Simulation summary

Within HSE06, tetragonal Au2PtCd3 (space group P4/mmm, #123) is found to have a D(E) averaged from about 0.2 eV below to about 0.2 eV above EF of 0.243 states/eV per atom. Within r2SCAN, triclinic Cu2La2O5 (space group P-1, #2) is found to have an E_hull of 32 meV atom⁻¹, a cohesive energy per atom of 5.69 eV atom⁻¹ and a mass per unit volume of 6.93 g/cc. Within r2SCAN, InZr2N MAX phase is found to have a shear modulus of 86 GPa and an elastic modulus (E) of 216 GPa. Within r2SCAN+D4, orthorhombic YTe5(010) (space group Cmcm, #63) is found to have a work function of 5.34 eV. Within r2SCAN+U, Ag3PuF8 (space group C2/m) is found to have a resistivity × MFP, worst axis of 383 ×10⁻¹⁶ Ω m² and a transport spin polarization Pt of 100 %. Within r2SCAN+rVV10, monoclinic BaSeHI (space group C2/m, #12) is found to have a ΔE(VB1–VB2) of 0.15 eV. tetragonal Sn4ZnNi15 (space group P4/mmm, #123) was studied in r2SCAN, where its minimum Ni–Ni interatomic distance equals 2.48 Å, its dNN(Ni–Zn) equals 2.48 Å and its dNN(Ni–Sn) equals 2.60 Å. triclinic PuNpO6 (space group P-1, #2) was studied in r2SCAN+rVV10 shifted to the HSE06 gap, where its principal refractive index at 589 nm (axis inclined 40° to c) equals 2.32, its refractive index at 589 nm in a direction 22° from the a axis equals 2.63 and its principal refractive index at 589 nm (axis inclined 50° to c) equals 2.75. Within evGW@r2SCAN, orthorhombic Ga3Sc5N8 (space group Pmmm, #47) is found to have a calculated lowest direct band-gap energy E_dir of 1.881 eV. The (310) surface of Cd4BeS5 (space group I-4) was studied in r2SCAN+rVV10, where its E_surf equals 0.77 J/m^2. triclinic SnTiAg2O6 (space group P-1, #2) was studied in r2SCAN+rVV10, where its mass per unit volume equals 6.44 g/cc, its decomposition energy (negative if stable) equals 30 meV atom⁻¹, its cohesive energy per atom equals 4.83 eV atom⁻¹ and its density of states at the Fermi level equals 0.19 per eV per atom. cubic SnPu3C (space group Pm-3m, #221) was studied in r2SCAN, where its PDOS(EF) of plutonium 6d orbitals per eV per atom of Pu equals 0.18, its PDOS(EF) of plutonium 5f orbitals per eV per atom of Pu equals 1.60, its PDOS(EF) of tin 5s orbitals per eV per atom of Sn equals 0.002, its PDOS(EF) of tin 5p orbitals per eV per atom of Sn equals 0.17 and its PDOS(EF) of carbon 2p orbitals per eV per atom of C equals 0.025.